DFT results

We ran r2SCAN on SrAg₃Sn (#8) and found that its density of states at the Fermi energy is 0.36 per eV per atom.
We ran r2SCAN+rVV10 on C4H5IN4O2 (P-1) and found that its I-site Vzz is 137 ×10²¹ V/m², its EFG asymmetry parameter η at the I site is 0.14, its absolute value of the nuclear quadrupole coupling constant of iodine is 2277 MHz and its frequency of the uppermost I NQR line is 681 MHz.
When SnMoSe₄ (#8) is calculated with LDA, the enthalpy of formation is -0.30 eV atom⁻¹.
When KHBr2 (I4/mcm) is calculated with MACE-MPA-0 (machine-learned potential) (remark: without LO-TO splitting), the highest Γ-point phonon frequency is 709 cm^-1.
We ran r2SCAN with HSE06 band edges on N incorporated on the O sublattice (NO) in SrSnO₃ (#74) (8g site at (0.25, 0.04, 0.25), under growth conditions most favorable to the defect) (remark: The perfect crystal gains by a distortion that a defect or a carrier set off in another calculation, so it is probably unstable at 0 K, and these numbers are for the undistorted form) and found that its defect formation energy at mid-gap is 2.98 eV.
We ran PBEsol on ZrAgGa (C2/m) and found that its near-Fermi-level density of states (DOS, window half-width ≈ 0.2 eV) is 0.621 states/eV per atom, its GH is 39.29 GPa, its Hill Young's modulus EH is 106.6 GPa, its orientationally averaged unscreened plasma frequency is 3.410 eV, its product of resistivity and electron mean free path, averaged over directions is 16.66 10⁻¹⁶ Ω m² and its ν_VRH is 0.357.
When MgScZr (#156) is calculated with HSE06 (remark: without LO-TO splitting), the highest Γ-point phonon frequency is 228 cm^-1.
When Zn₂GeSiAs₄ (#82) is calculated with r2SCAN (remark: signs depend on the cell's orientation), the ionic contribution to the clamped EO tensor element r63 is 0.59 pm/V, the ionic contribution to the clamped EO tensor element r41 is 0.63 pm/V, the ionic contribution to the clamped EO tensor element r51 is -0.02 pm/V and the ionic contribution to the clamped EO tensor element r13 is -0.07 pm/V.
When the (100) surface of FeAsSe (P21/c) (no spin) is calculated with r2SCAN, the E_surf is 0.96 J/m^2.
When a Cd antisite on the Hg site (CdHg) in HgCdS₂ (#33) (growth conditions giving the lowest defect formation energy) is calculated with r2SCAN+rVV10 with HSE06 band edges, the defect formation energy at mid-gap is -0.10 eV.
We ran HSE06 on CsRbLa₂O₄ (#187) and found that its calculated direct gap Eg,dir is 4.531 eV.
We ran HSE12 on BaSrCrTaO6 (F-43m) (at 4 GPa) (remark: not the ground state) and found that its lowest zone-center optical phonon frequency (negative if imaginary) is 86.63 cm^-1.